DFT results

NaOH (P21/m) / r2SCAN+rVV10 / principal EFG component Vzz at the Na site: 0.87 ×10²¹ V/m² / Na quadrupolar asymmetry parameter ηQ: 0.03 / absolute value of the nuclear quadrupole coupling constant of sodium: 2.19 MHz / highest nuclear quadrupole resonance frequency of sodium: 1.09 MHz / principal EFG component Vzz at the O site: 13.9 ×10²¹ V/m² / O quadrupolar asymmetry parameter ηQ: 0.02